We ran r2SCAN+rVV10 on melt-quenched amorphous Si–Hf–La–O (13.2 at.% Si, 12.5 at.% Hf, 9.1 at.% La and 65.2 at.% O) (remark: a learned potential made the glass) and found that its Cahill-Pohl minimum thermal conductivity at room temperature is 0.84 W/(m K), its high-temperature minimum thermal conductivity (Cahill model) is 0.92 W/(m K), its compressional wave velocity is 4.67 km s⁻¹ and its transverse sound velocity is 2.45 km s⁻¹.

When the (100) surface plane of monteponite (CdO) is calculated with r2SCAN+rVV10, the VBM depth below vacuum is 5.00 eV.

We ran DFT (r2SCAN) on LaY2RhPd2Sn3 (Amm2) (remark: metallic, and in good metals electrons carry most of the heat) and found that its bulk/shear modulus ratio is 2.44, its longitudinal acoustic velocity is 4.37 km s⁻¹, its vt is 2.25 km s⁻¹, its mean sound velocity vm is 2.52 km s⁻¹, its θD is 266 K and its theoretical minimum κL is 0.62 W/(m K).

We ran r2SCAN+rVV10 on NbPCl₁₀ (P-1, No. 2) and found that its energy above hull (E_hull) is 0.0 meV/atom, its cohesive energy is 3.20 eV/atom and its ρ is 2.57 g/cm3.

We ran r2SCAN+rVV10 on the zirconium telluride Zr₃Te₂ (I4/mmm, No. 139) and found that its bare conduction-electron plasma energy Ep is 2.97 eV, its lowest unscreened intraband plasma energy over electric-field directions is 1.16 eV, its lowest plasmon energy is 17.49 eV, its solar absorptivity of the opaque material is 59 %, its fraction of daylight transmitted by a 10-nm-thick film is 35 % and its hyperbolic bandwidth is 0.00 eV.

We ran DFT (r2SCAN) on RhBa₄SbO₈ (Cmmm, No. 65) (at 300 K) and found that its median mean free path of heat-carrying phonons is 36 nm, its median group velocity vg of the heat carriers is 2.6 km s⁻¹ and its median relaxation time τ of the heat carriers is 12 ps.

We ran DFT (r2SCAN) on the rubidium fluoride Rb₂F₁₃ (P-1, No. 2) and found that its effective mass of electrons is 13.00 m₀.

When free holes in strontium tin oxide SrSnO₃ (Imma, No. 74) is calculated with r2SCAN with spin–orbit coupling, the peak τ-scaled power factor σS²/τ at room temperature is 25 ×10¹⁰ W/(m K² s), the peak τ-scaled power factor σS²/τ at 600 K is 47 ×10¹⁰ W/(m K² s) and the peak τ-scaled power factor σS²/τ at 900 K is 54 ×10¹⁰ W/(m K² s).

When melt-quenched amorphous InAsS (atomic ratio In:As:S = 18:44:38) is calculated with r2SCAN with HSE06's shift (remark: a learned potential made the glass), the refractive index n at λ = 1550 nm is 3.044.

We ran r2SCAN+rVV10 with HSE06 band edges on V_Te in ordered CdTe₀.₇₅Se₀.₂₅ (Pmm2, No. 25) (site 1c at 0.5 0 0.26) (remark: further charges may be stable) and found that its ε(2+/0) − Ev is 0.76 eV and its Ec − ε(2+/0) is 0.63 eV.

We ran DFT (r2SCAN) on the (001) surface plane of strontium iron rhenium oxide Sr₂FeReO₆ (I4/m, No. 87) (terminated by a half layer of Sr₂O₂ over FeReO₄) and found that its O surface-atom displacement along the outward normal, referenced to the slab center is -0.01 Å and its Sr surface-atom displacement along the outward normal, referenced to the slab center is -0.40 Å.

When VOSe (Pnma, No. 62) is calculated with r2SCAN+rVV10, the magnetic moment per atom is 0.50 μ_B/atom.

We ran DFT (PBEsol) on MnHfTi4N5 (P4/nmm) and found that its ρ is 7.57 g/cm3, its decomposition energy (negative if stable) is 45 meV/atom and its DOS at the Fermi level is 0.46 per eV per atom.

When the Ca-Mg-Zn compound Ca₅MgZn (P4/mmm, No. 123) is calculated with DFT (r2SCAN), the EFG asymmetry parameter η at the Mg site is 0.00.

We ran DFT (r2SCAN) on Ge3Si3C2 (Cm) and found that its lowest ω_opt(Γ) (< 0 if imaginary) is 88.31 1/cm.

We ran DFT (r2SCAN) on ZrNF (P21/c) (at 600 K) and found that its lattice heat conductivity is 4.0 W/(m K), its monoisotopic lattice thermal conductivity is 4.0 W/(m K), its lattice thermal conductivity of a polycrystal with 100 nm grains is 3.7 W/(m K), its phonon thermal diffusivity is 1.3 mm²/s, its CV/V is 3.04 MJ/(m³ K) and its Cv-weighted anharmonic phonon linewidth as % of frequency is 4.9.